| compound | space group | system | observed | functional | static dielectric constant κ |
|---|---|---|---|---|---|
| ZnS | P3m1 | +0.8% biaxial strain in the (0001) plane | unstrained ZnS (sphalerite, F-43m): static permittivity = 8.3 (at 10^12 Hz) | r2SCAN | 8.6 |
| Cs₂CdS₂ | Ibam, orthorhombic | - | - | r2SCAN | 8.7 |
| cavoite (CaV₃O₇) | - | - | - | PBEsol+U | 8.1 |
| Cs₃BAs₂ | C2/c, monoclinic | - | - | r²SCAN and r²SCAN+rVV10 | 8.3 |